{"compound": "GeSb4Se7", "space_group": "P-3m1", "method": "DFT-LDA", "min. optical phonon freq. at Γ (imag. as negative) [1/cm]": 23.20}
{"compound": "TaCoGe", "space_group": "P63mc", "method": "hybrid DFT (HSE06)", "min. optical phonon freq. at Γ (imag. as negative) [1/cm]": 115.8}